DFT results

[r2SCAN, with faces that a learned potential relaxed and DFT didn't] trigonal CsZrNi₂P₂ (space group P3̄m1), face: (0 0 1): formation energy of a 5 nm nanoparticle from MLIP-relaxed slabs (no DFT relaxation) = -0.682 eV atom⁻¹